DFT results

Compound, Symmetry, Theory, Result
tetragonal Zr12Zn3In intermetallic, P4/mmm, r2SCAN, n(Zr 4d) per atom summed over filled states 3.2; centroid of the occupied Zr 4d PDOS (E_F = 0) -1.35 eV; n(Zn 3d) per atom summed over filled states 9.9; centroid of the occupied Zn 3d PDOS (E_F = 0) -6.74 eV; n(In 5s) per atom summed over filled states 1.1; centroid of the occupied In 5s PDOS (E_F = 0) -6.29 eV
orthorhombic V6WAl intermetallic, Amm2, r2SCAN, n(V 3d) per atom summed over filled states 4.0; centroid of the occupied V 3d PDOS (E_F = 0) -1.41 eV; n(W 5d) per atom summed over filled states 5.1; centroid of the occupied W 5d PDOS (E_F = 0) -2.24 eV; n(Al 3p) per atom summed over filled states 2.6; centroid of the occupied Al 3p PDOS (E_F = 0) -2.77 eV